Computed values

Task: estimate the r2SCAN+D4 result for monoclinic Zr2Te5S (#6).
Answer: total magnetic moment per formula unit 0.00 μB

Q: What does r2SCAN give for monoclinic Ti4C (#11)?
A: The total magnetic moment per formula unit is 0.00 μB.

Task: estimate the r2SCAN+D4 result for orthorhombic GeS.
Answer: total magnetic moment per formula unit 0.00 μB

Q: What does LDA give for Fe4Co3 (I4/mmm)?
A: The total magnetic moment per formula unit is 15.98 μB.

Task: estimate the r2SCAN result for Ta4W2Mo3 (P-3m1).
Answer: total magnetic moment per formula unit 0.00 μB

Q: What does rev-vdW-DF2 give for 1T-TiS2 (P-3m1)?
A: The total magnetic moment per formula unit is 0.00 μB.

Task: estimate the LDA result for CeN (Fm-3m).
Answer: total magnetic moment per formula unit 0.00 μB

Task: estimate the PBE+rVV10L result for trigonal V2S3Te (#156) (remark: another spin order may be lower).
Answer: total magnetic moment per formula unit 1.58 μB

Q: What does optB86b-vdW give for trigonal As2PTe3I3 (#157)?
A: The total magnetic moment per formula unit is 0.00 μB.

Q: What does r2SCAN give for SrCa3O4 (R-3m)?
A: The total magnetic moment per formula unit is 0.00 μB.

Q: What does HSE06 give for orthorhombic LaInO3 (#62)?
A: The total magnetic moment per formula unit is 0.00 μB.

Task: estimate the HSE06 result for monoclinic ThTi3O8 (#13).
Answer: total magnetic moment per formula unit 0.00 μB

Task: estimate the r2SCAN+U result for CaNi(SeO3)2 (C2/c) (remark: the magnetic order is undecided).
Answer: total magnetic moment per formula unit 2.0 μB

Task: estimate the r2SCAN result for monoclinic TaVPd10 (#12) (remark: another spin order may be lower).
Answer: total magnetic moment per formula unit 1.87 μB

Task: estimate the r2SCAN result for orthorhombic Nb4B (#59).
Answer: total magnetic moment per formula unit 0.00 μB

Task: estimate the r2SCAN result for tetragonal BaSrCu2O4 (#123).
Answer: total magnetic moment per formula unit 0.00 μB